Simulation summary

| Formula | Space group | Method | Result |
|---|---|---|---|
| RbAuTe | P6_3/mmc | r²SCAN+rVV10 | conventional cell volume (6 atoms) 196.7 Å³ |
| Mg6CdZnSe8 | Cmmm | DFT-LDA | volume of the conventional unit cell (32 atoms) 631.3 Å³; volume per atom 19.73 Å³ |
| SrHg3 | P63/mmc | r2SCAN meta-GGA | unit-cell volume 217.9 Å³; number of atoms in the cell 8 |
| Hf2FeNi9 | P4/mmm | r2SCAN meta-GGA | volume of the conventional unit cell (Z = 1) 144.4 Å³; volume per atom 12.03 Å³ |
| Li2Cu | I4/mmm | HSE06 hybrid DFT | conventional cell volume 90.96 Å³; number of atoms in the cell 6 |
| CoO(OH) | Cmc2_1 | r²SCAN+U+rVV10 | cell volume V 125.1 Å³; number of atoms in the cell 16 |
| Sr2CuInO3S | P4/nmm | SG4 | cell volume V 255.5 Å³; number of formula units Z 2 |
| Sn4SeS3 | Pm-3m | DFT (PBEsol) | unit cell volume 194.3 Å³; number of formula units Z 1 |
| Sc2AlN3 | P-3m1 | MACE-MPA-0 (machine-learned potential) | unit cell volume 63.04 Å³; number of atoms in the cell 6; volume per atom 10.51 Å³ |
| Hf2Zr3NbN6 | C2/m | r2SCAN meta-GGA | unit cell volume 280.6 Å³; number of formula units Z 2 |
| RuGe | P6/mmm | r2SCAN meta-GGA | conventional cell volume 99.30 Å³; number of formula units Z 3 |
| SrRh4In2Ge4 | I-42m | r2SCAN meta-GGA | volume of the conventional unit cell 418.2 Å³; number of atoms in the cell 22 |